DFT results

[r²SCAN+rVV10] C14H13CoNO7 in P-1: formation energy from the elements = -0.5 eV/atom
[DFT (r2SCAN)] ordered Mg0.5Hg0.5SnP2 in I-4: formation energy from the elements = -0.2 eV/atom